First-principles data

r²SCAN + spin-orbit coupling predicts that electrons in β-CdP2 (P43212) has a thermopower at 300 K for a doping level of 1e+18 cm⁻³ of -520 μV K⁻¹, a thermopower at 300 K for a doping level of 1e+19 cm⁻³ of -324 μV K⁻¹, a thermopower at 300 K for a doping level of 1e+20 cm⁻³ of -142 μV K⁻¹ and a thermopower at 300 K for a doping level of 1e+21 cm⁻³ of -43 μV K⁻¹. r²SCAN + spin-orbit coupling gives electron carriers in Mg$_{4}$P$_{6}$N$_{12}$Te (I$\bar{4}$3m, cubic) a thermopower at 300 K for a doping level of 1e+18 cm⁻³ of -407 μV K⁻¹, a thermopower at 300 K for a doping level of 1e+19 cm⁻³ of -225 μV K⁻¹, a thermopower at 300 K for a doping level of 1e+20 cm⁻³ of -114 μV K⁻¹ and a thermopower at 300 K for a doping level of 1e+21 cm⁻³ of -41 μV K⁻¹. HSE06 + spin-orbit coupling gives electron carriers in CsCa(N$_{3}$)$_{3}$·H$_{2}$O (P$\bar{1}$, triclinic) a thermopower at 300 K for a doping level of 1e+18 cm⁻³ of -643 μV K⁻¹, a thermopower at 300 K for a doping level of 1e+19 cm⁻³ of -444 μV K⁻¹, a thermopower at 300 K for a doping level of 1e+20 cm⁻³ of -246 μV K⁻¹ and a thermopower at 300 K for a doping level of 1e+21 cm⁻³ of -56 μV K⁻¹. r²SCAN + spin-orbit coupling predicts that electrons in 2H-YCuO2 (P63/mmc) has a thermopower at 300 K for a doping level of 1e+18 cm⁻³ of -571 μV K⁻¹, a thermopower at 300 K for a doping level of 1e+19 cm⁻³ of -374 μV K⁻¹, a thermopower at 300 K for a doping level of 1e+20 cm⁻³ of -189 μV K⁻¹ and a thermopower at 300 K for a doping level of 1e+21 cm⁻³ of -66 μV K⁻¹. r²SCAN + spin-orbit coupling gives electrons in rock-salt HfC (Fm-3m) (remark: The undoped crystal's own electrons and holes change the coefficient by 10 μV/K or more up to 10²¹ per cm³ at 300 K, up to 10²¹ at 600 K and up to 10²¹ at 900 K, and the second set's often at heavier doping and lower temperature too. Those values hang on the overlap, and on giving electrons and holes the same relaxation time. r2SCAN can close a real gap. HSE06 gives these bands no gap) a thermopower at 300 K for a doping level of 1e+18 cm⁻³ of -11 μV K⁻¹, a thermopower at 300 K for a doping level of 1e+19 cm⁻³ of -11 μV K⁻¹, a thermopower at 300 K for a doping level of 1e+20 cm⁻³ of -12 μV K⁻¹ and a thermopower at 300 K for a doping level of 1e+21 cm⁻³ of -11 μV K⁻¹. HSE06 + spin-orbit coupling gives electrons in TaO2 (I41/a) a thermopower at 300 K for a doping level of 1e+18 cm⁻³ of -642 μV K⁻¹, a thermopower at 300 K for a doping level of 1e+19 cm⁻³ of -445 μV K⁻¹, a thermopower at 300 K for a doping level of 1e+20 cm⁻³ of -255 μV K⁻¹ and a thermopower at 300 K for a doping level of 1e+21 cm⁻³ of -109 μV K⁻¹. HSE06 + spin-orbit coupling predicts that holes in HgZnTe2 (I-42d) has a thermopower at 300 K for a doping level of 1e+18 cm⁻³ of 440 μV K⁻¹, a thermopower at 300 K for a doping level of 1e+19 cm⁻³ of 248 μV K⁻¹, a thermopower at 300 K for a doping level of 1e+20 cm⁻³ of 91 μV K⁻¹ and a thermopower at 300 K for a doping level of 1e+21 cm⁻³ of 25 μV K⁻¹. HSE06 + spin-orbit coupling gives free holes in Zn$_{6}$La$_{2}$Ge$_{3}$ (P$\bar{6}$2m, hexagonal) a thermopower at 300 K for a doping level of 1e+18 cm⁻³ of -35 μV K⁻¹, a thermopower at 300 K for a doping level of 1e+19 cm⁻³ of -34 μV K⁻¹, a thermopower at 300 K for a doping level of 1e+20 cm⁻³ of -31 μV K⁻¹ and a thermopower at 300 K for a doping level of 1e+21 cm⁻³ of 38 μV K⁻¹.